Calculated properties

With HSE06, we obtain for BaGaPtZn2 (space group I4mm, No. 107) a volume of the unit cell of 219.6 Å³ and a number of formula units Z of 2.
With r2SCAN+rVV10, we obtain for CaCl6Th (space group R-3, No. 148) a volume of the conventional unit cell (hexagonal axes) of 702.5 Å³ and a number of atoms in the cell of 24.
Calculations on CuFePt2 (space group P4/mmm, No. 123) with r2SCAN yield a volume of the conventional unit cell of 54.76 Å³ and a number of atoms in the cell of 4.
Calculations on HfNb2O8V (space group Pmmm, No. 47) with PBEsol yield a volume of the conventional unit cell of 138.0 Å³ and a number of atoms in the cell of 12.
With r2SCAN+rVV10, we obtain for Ga2PtTe4 (space group I4/m, No. 87) a unit-cell volume of 405.9 Å³, a number of atoms in the cell of 14 and a volume per atom of 28.99 Å³.
Calculations on WCu7 (space group I4/mmm) with EAM (force field) yield a unit-cell volume of 210.3 Å³ and a number of atoms in the cell of 16.
With r2SCAN, we obtain for Ag2HgSe2SiTe2 (space group Pm, No. 6) a volume of the conventional unit cell of 456.4 Å³ and a number of atoms in the cell of 16.
Calculations on BiCsO3 (space group P63/mmc, No. 194) with r2SCAN+rVV10 yield a unit cell volume of 210.5 Å³ and a number of formula units Z of 2.
With r2SCAN, we obtain for LiMn (space group Pm-3m, No. 221) (remark: not the ground state) a cell volume V (Z = 1) of 32.67 Å³ and a volume per atom of 16.34 Å³.
With r2SCAN, we obtain for gamma-Si3N4 (space group Fd-3m) a unit-cell volume of 460.3 Å³ and a number of formula units Z of 8.
With r2SCAN, we obtain for GdFe4P12 (space group Im-3) a unit cell volume of 468.2 Å³, a number of formula units Z of 2 and a volume per atom of 13.77 Å³.
With HSE06, we obtain for Ti4Zn3 (space group P6/mmm) a cell volume V (7 atoms) of 108.7 Å³.
With PBEsol, we obtain for CuO6Sn2Zn (space group R3, No. 146) a cell volume V (hexagonal axes, 30 atoms) of 341.0 Å³.
With LDA, we obtain for AgCl6I (space group Fm-3m, No. 225) a unit cell volume (32 atoms) of 1027 Å³ and a volume per atom of 32.09 Å³.
With vdW-DF2, we obtain for rock-salt CdS (space group Fm-3m, No. 225) a unit cell volume (Z = 4) of 184.2 Å³.
Calculations on BiBrCaS2 (space group C2/m, No. 12) with MS-B86bl yield a unit cell volume of 583.6 Å³ and a number of atoms in the cell of 20.
Calculations on Cd2MgS3 (space group Cmc21, No. 36) with r2SCAN+rVV10 yield a volume of the conventional unit cell (24 atoms) of 579.4 Å³ and a volume per atom of 24.14 Å³.
Calculations on GaIr2Ti (space group Fm-3m, No. 225) with PET-OMat-S (machine-learned potential) yield a unit-cell volume of 235.6 Å³ and a number of formula units Z of 4.
Calculations on Al2Ga2Na (space group P-3m1, No. 164) with r2SCAN yield a conventional cell volume (5 atoms) of 113.1 Å³.
With PBE+D3(BJ), we obtain for TiSeTe (space group P3m1) a cell volume V of 69.06 Å³ and a number of formula units Z of 1.
With rVV10, we obtain for Hf3S3Se2Te (space group P3m1) a volume of the conventional unit cell of 225.7 Å³ and a number of atoms in the cell of 9.
Calculations on SbSe3 (space group C2, No. 5) with r2SCAN+rVV10 yield a volume of the unit cell of 4219 Å³, a number of atoms in the cell of 160 and a volume per atom of 26.37 Å³.
Calculations on HgZn3SeTe3 (space group P3m1) with r2SCAN yield a volume of the conventional unit cell (8 atoms) of 229.7 Å³ and a volume per atom of 28.71 Å³.
With r2SCAN+D3(BJ)-ATM, we obtain for C5H6N4S (space group P21, No. 4) a cell volume V (64 atoms) of 672.4 Å³ and a volume per atom of 10.51 Å³.
With PBEsol, we obtain for Mg3Zn (space group P-6m2, No. 187) a volume of the conventional unit cell of 80.85 Å³ and a number of formula units Z of 1.
With MACE-MPA-0 (machine-learned potential), we obtain for ordered In0.375Ga0.625P0.75As0.125Sb0.125 (space group Cm, No. 8) a unit cell volume of 780.8 Å³ and a number of atoms in the cell of 32.
Calculations on CoFe7 (space group Im-3m, No. 229) with PBEsol yield a cell volume V of 175.1 Å³ and a number of formula units Z of 2.
With revPBE, we obtain for AgAs3Mg4 (space group P-6m2, No. 187) a conventional cell volume of 189.3 Å³ and a number of atoms in the cell of 8.
Calculations on BaRuAs (space group P4/nmm) with WC (remark: doubtful: it relaxed to a cell whose proportions differ from the given one's by over 8%) yield a conventional cell volume of 158.7 Å³ and a number of atoms in the cell of 6.
Calculations on CaO6V2 (space group P4/mmm, No. 123) with PBEsol yield a unit cell volume of 101.2 Å³ and a number of formula units Z of 1.
With r2SCAN-L, we obtain for As2Ge2ScZr (space group P4mm, No. 99) a unit cell volume (6 atoms) of 115.3 Å³.
With r2SCAN+rVV10, we obtain for Cs2Pd3PtSb4 (space group P2, No. 3) a cell volume V of 295.0 Å³, a number of formula units Z of 1 and a volume per atom of 29.50 Å³.